First-principles data

Task: estimate the PET-OMat-S (machine-learned potential) result for TiTa2Nb5 (I4/mmm).
Answer: unit cell volume 290.1 Å³ and number of formula units Z 2

Q: What does HISS+SOC give for BaSrSe2O8 (R-3)?
A: The unit cell volume (hexagonal axes) is 569.6 Å³ and the number of formula units Z is 3.

Q: What does PBEsol give for YVO4 (I41/amd)?
A: The unit cell volume is 315.6 Å³ and the number of formula units Z is 4.

Q: What does r2SCAN+rVV10 give for InTiSeBr5 (P2)?
A: The unit cell volume is 462.1 Å³, the number of atoms in the cell is 16 and the volume per atom is 28.88 Å³.

Q: What does r²SCAN give for KGaO2 (Pna21)?
A: The unit cell volume (16 atoms) is 244.6 Å³.

Q: What does r2SCAN+rVV10 give for RbNaPbO3 (C2/c)?
A: The unit cell volume is 405.8 Å³ and the number of atoms in the cell is 24.

Q: What does r2SCAN+U give for MoO2F (P4/mmm)?
A: The unit cell volume is 58.20 Å³, the number of atoms in the cell is 4 and the volume per atom is 14.55 Å³.

Q: What does r²SCAN give for Li4Ba2AlP (Pmm2)?
A: The unit cell volume (Z = 1) is 205.0 Å³ and the volume per atom is 25.62 Å³.